DFT results

Within r²SCAN, LiCa<sub>2</sub>Ge<sub>6</sub> (space group Amm2, No. 38) is found to have a magnetic moment of 0.00 μB per formula unit.
Within HSE12s, RuCo3 (space group P-6m2) (remark: other calculations of this phase find no net moment) is found to have a net moment of 7.56 μB/formula unit.